W1 Zn6 (Fm-3m); PBEsol; bulk modulus B_0: 117 GPa
B2 La1 Rh1 Ru2 (Cccm); r2SCAN; bulk modulus B_0: 219 GPa
Cu3 Ni2 Sr1 (P6/mmm); PBEsol; bulk modulus B_0: 113 GPa
Cu2SiTe3 (Imm2); r2SCAN; bulk modulus B_0: 58 GPa
Be6 Co5 Cu3 (P4/mmm); r2SCAN; bulk modulus B_0: 183 GPa
ordered Ba2GeTe2.5Se1.5 (P1); r2SCAN; bulk modulus B_0: 26 GPa
Ti2Mn2CoIrGe2 (P-4m2); r2SCAN; bulk modulus B_0: 230 GPa
calcium nitride bromide (R-3m); r2SCAN; bulk modulus B_0: 61 GPa
Au1 Rh1 Ta1 (Imm2); r2SCAN; bulk modulus B_0: 217 GPa
Al1 Cu4 Zn1 (C2/m); r2SCAN; bulk modulus B_0: 145 GPa
Li3Al2 (R-3m); r2SCAN; bulk modulus B_0: 40 GPa
titanium monoxide (Fm-3m); MACE-MPA-0 (machine-learned potential); bulk modulus B_0: 218 GPa
Nb1 Ni4 Rh1 (F-43m); r2SCAN; bulk modulus B_0: 243 GPa
CuTi2Te4 (Fd-3m); r2SCAN; bulk modulus B_0: 62 GPa
C6H6CdN4O4 (P-1); r2SCAN+rVV10; bulk modulus B_0: 19 GPa
K1 P3 Zn4 (R-3m); r2SCAN; bulk modulus B_0: 57 GPa